Compound, Symmetry, Case, Functional, Remark, Result
α-Al2O3, "R-3c, rhombohedral", N dopant on an O site neighboring an Y dopant on an Al site, hybrid DFT (HSE06), N_O–Y_Al(+4) may not be converged; the host may rearrange around N_O–Y_Al(+4); shallow levels aren't counted, highest thermodynamically stable charge state 4 e
SnLa4P2, "I-42d, tetragonal", -, r²SCAN+rVV10, -, ρλ along the worst axis 39.9 ×10⁻¹⁶ Ω m²; degree of spin polarization of the current -13 %